ordered GaAs0.5Sb0.5 (P4/nmm, tetragonal) by AM05 -> volume of the unit cell 170.3 Å³, number of atoms in the cell 8
WAlN2 (P3m1) by HSE06 -> volume of the unit cell (Z = 1) 43.82 Å³, volume per atom 10.96 Å³
Y4Al3N7 (R3m, rhombohedral) by PBEsol -> volume of the unit cell (hexagonal axes, Z = 3) 493.2 Å³
gamma-copper divanadate by r2SCAN -> volume of the unit cell 267.1 Å³, number of formula units Z 2, volume per atom 12.14 Å³
β-uranium disilicide (P6/mmm, hexagonal) by r2SCAN -> volume of the unit cell (3 atoms) 55.71 Å³
AgP8I (Pm, monoclinic) by r2SCAN -> volume of the unit cell 286.3 Å³, number of formula units Z 1
BaSr3Co2Pd2N2 (Fmmm) by SG4 -> volume of the unit cell (40 atoms) 810.0 Å³
pyrite-type RuS2 (Pa-3) by r2SCAN -> volume of the unit cell 178.5 Å³, number of atoms in the cell 12
RaSn2Se5 (P21/c, monoclinic) by r2SCAN+rVV10 -> volume of the unit cell 964.2 Å³, number of formula units Z 4, volume per atom 30.13 Å³
ordered K0.75Na0.25CuSe (P-3m1, trigonal) by optB86b-vdW -> volume of the unit cell 275.0 Å³, number of atoms in the cell 12
β-Si3N4 (P63/m) by PBEsol -> volume of the unit cell (14 atoms) 146.6 Å³, volume per atom 10.47 Å³
ThUSb2As2 (I4/mmm, tetragonal) by r2SCAN+rVV10 -> volume of the unit cell (Z = 4) 614.4 Å³